Task: estimate the r2SCAN+U result for the neutral O vacancy in CaV$_{4}$O$_{10}$ (space group Pmm2) (site 2g at 0 0.35 0.89, O-rich).
Answer: formation energy 2.05 eV

Q: What does SOGGA give for the neutral Al vacancy in La$_{5}$GaAl$_{2}$ (space group I4/mcm) (32-atom cell, from the pure elements) (remark: doubtful: it includes the strain energy of another functional's geometry)?
A: The formation energy is 1.62 eV.

Task: estimate the DFT (r2SCAN) result for a neutral O vacancy in Li2NiSn3O8 (space group R-3m) (O-rich).
Answer: formation energy 4.28 eV

Task: estimate the r2SCAN+rVV10 result for the neutral O vacancy (4-fold site) in SrTa$_{2}$Nb$_{2}$O$_{6}$ (space group P4/mmm) (33-atom cell, from the pure elements).
Answer: formation energy 6.70 eV